Simulation summary

zinc-blende InP (space group F-43m), -1.5% uniaxial strain along [001] by DFT (PBEsol) -> hole mass (harmonic mean over directions) 0.107 m_e, energy relative to the unstrained cell 1.006 meV/atom, uniaxial stress, positive in tension -0.823 GPa; vs measured: unstrained InP (F-43m): hole mass = 0.56 m_e (300 K)
CaAl2ZrO6 (space group R32) by DFT-LDA -> hole mass (harmonic mean over directions) 0.979 m_e
zinc-blende SiGe, ε$_{biax}$ = -1.5% in the (001) plane, all other strains zero by WC -> hole mass (harmonic mean over directions) 0.155 m_e
PbCaLi$_2$O$_4$ (space group I$\bar{4}$2m) by DFT (PBE) -> hole mass (harmonic mean over directions) 4.857 m_e